{"compound": "Rb2NaZrOF5", "space_group": "I4mm", "method": "r²SCAN", "magnitude of C_Q(Na) [MHz]": 1.34, "highest pure quadrupole resonance frequency of sodium [MHz]": 0.669, "electric field gradient V_zz at Zr [×10²¹ V/m²]": -10.1, "η of the EFG at Zr": 0.00, "magnitude of C_Q(Zr) [MHz]": 42.9, "highest pure quadrupole resonance frequency of zirconium [MHz]": 12.9}
{"compound": "Ag₂AlSbSe₄", "space_group": "P1", "method": "r2SCAN+rVV10", "magnitude of C_Q(Sb) [MHz]": 135, "highest pure quadrupole resonance frequency of antimony [MHz]": 40.2}
{"compound": "gamma-manganese(II) sulfide", "space_group": "P6₃mc", "method": "r²SCAN", "magnitude of C_Q(S) [MHz]": 0.201, "highest pure quadrupole resonance frequency of sulfur [MHz]": 0.104}
{"compound": "Sc₂Mg₂Ag₂AuTl", "space_group": "P4̄m2", "method": "r²SCAN", "magnitude of C_Q(Mg) [MHz]": 1.51, "highest pure quadrupole resonance frequency of magnesium [MHz]": 0.453, "η of the EFG at Tl": 0.00}